| formula | symmetry | method | result | experiment |
|---|---|---|---|---|
| KH2Br | Pmmn | HSE06 | calculated band gap 6.1 eV | - |
| AlTm | Pbcm | r2SCAN | shear modulus 49.8 GPa; Young's modulus 121 GPa; Poisson ratio 0.22; density 7.28 g/cm³; hydrostatic bulk modulus 71.7 GPa; universal anisotropy index 0.16 | AlTm (phase not stated): density 7.215 g/cm³ (X-ray density) |
| Cu2MnCr3O8 | R-3m | r2SCAN+U | electrons per atom (filled shells, O 2p) 5.0; band centre from the Fermi level (filled shells, O 2p) -4.68 eV | - |
| Ti2AlB2 | P4/mbm | r2SCAN | absorption of a small sphere in water (400 to 700 nm) 11 μm²/μm³; absorption of a small sphere in water (700 to 1350 nm) 4.1 μm²/μm³ | - |